First-principles data

Compound & Symmetry & Theory & Unit cell volume (20 atoms) [Å³] \\
\hline
BiGaO3 & No. 54 & DFT (r2SCAN) & 279.2 \\